Calculated properties

crystal, symmetry, method, remark, result
FeScSb2O6, P21/c, r2SCAN+U+rVV10, -, calculated density 5.38 g cm⁻³; energy relative to the most stable decomposition products 24 meV/atom
TaPt2/silicon (111), -, r2SCAN with HSE06 band edges, this method failed its lab check, Schottky barrier to the conduction band 0.69 eV; Schottky barrier to the valence band 0.43 eV
monoclinic ordered Ba0.2Ca0.8Te, "C2/m, #12", HSE06 + spin-orbit coupling, -, "intrinsic Seebeck coefficient along the direction of highest electrical conductivity at 900 K -295 μV K⁻¹; Seebeck coeff. (intrinsic, 2nd most conductive direction, 900 K) -265 μV K⁻¹; Seebeck coefficient α without doping (third most conductive axis, T = 900 K) -208 μV K⁻¹"
monoclinic Ac2(CN2)S2, "C2/m, #12", r2SCAN meta-GGA, -, electron effective mass at 7° from the normal to the bc plane 0.90 m₀; electron effective mass along [010] 1.1 m₀; effective mass of electrons at an angle of 7° to the crystallographic c axis 2.5 m₀